Task: estimate the r2SCAN+rVV10 result for alpha-Bi₂O₂(SeO₃).
Answer: calculated Eg (nonpolar reference) 3.10 eV

Task: estimate the r2SCAN result for La3GaO6 (Cmc21).
Answer: calculated Eg (nonpolar reference) 2.11 eV